Computed values

Within r2SCAN, Zr4Co3Rh in #6 is found to have a mean Bader charge on zirconium atoms of 1.40 e, a mean Bader charge on cobalt atoms of -1.30 e and a mean Bader charge on rhodium atoms of -1.70 e.